Calculated properties

With PET-OMat-S (machine-learned potential), we obtain for intermetallic SrAu₂Sn₂ in P4/nmm, tetragonal a volume of the conventional unit cell of 260.2 Å³ and a number of atoms in the cell of 10.
Calculations on CsGa4O(OH)3F8 in P1 with r2SCAN meta-GGA yield a unit-cell volume of 683.4 Å³ and a number of atoms in the cell of 60.